With EV93, we obtain for Rb2Se (Fdd2) an orientationally averaged electronic relative permittivity ε_r,∞ of 3.337 and an orientationally averaged refractive index in the long-wavelength limit of 1.827.